DFT results

largely disordered CrHf on amorphous HfSiO4, with 7 interfacial O atoms per nm² | r2SCAN (remark: a learned potential made the glass) | metal work function after separation from the dielectric 3.711 eV
Ta2CO in P4/mmm, tetragonal | r2SCAN | lowest optical phonon frequency at Γ (imaginary shown as negative) -190.6 cm⁻¹
Zr2Sc7 in P-31m, trigonal | r2SCAN | unscreened Drude ħω_p 2.01 eV | minimum Drude plasma frequency over polarization directions 1.77 eV | lowest plasmon energy 13.90 eV | negative of the ratio of the real to the imaginary part of the permittivity at 633 nm 0.11 | solar absorptance of an opaque sample 42 % | daylight transmission at 10 nm thickness 29 %
Ga3Sc5 in C2/m, monoclinic, (010) slab, outermost layer Sc2Ga2, subsurface 2 Sc and, on the other side, outermost layer 2 Sc, subsurface Sc | r2SCAN | avg. surface energy γ_s 1.38 J m-2 | directionally averaged mean tensile surface stress f 0.7 N/m
Chevrel phase Mo6HoS8 | r2SCAN | Drude plasma energy ħΩ_p 1.49 eV | √⟨v_F²⟩ 2.07 ×10⁵ m/s | ρ_0λ product 47.0 ×10⁻¹⁶ Ω m² | lowest plasma frequency ω_p 1.03 eV | Drude plasma energy (maximum over directions) 2.13 eV | best-axis ρλ 22.9 ×10⁻¹⁶ Ω m²
Hf3Pd12Ga in P4/mmm | r2SCAN | occupation n_5d per Hf atom 2.7 | mean energy of the filled hafnium 5d states measured from the Fermi level -3.38 eV | occupation n_4d per Pd atom 9.3 | mean energy of the filled palladium 4d states measured from the Fermi level -3.21 eV | occupation n_4s per Ga atom 1.3 | mean energy of the filled gallium 4s states measured from the Fermi level -6.25 eV
SnCu3 in Cmcm, orthorhombic | r2SCAN | second-order elastic constant C44 56.5 GPa | second-order elastic constant C55 59.7 GPa | second-order elastic constant C66 35.0 GPa
monolayer PtTeSe stacked on monolayer WS2 | HSE06 with r2SCAN's spin-orbit shift | calculated energy gap of WS2 2.04 eV | calculated energy gap of PtTeSe 1.13 eV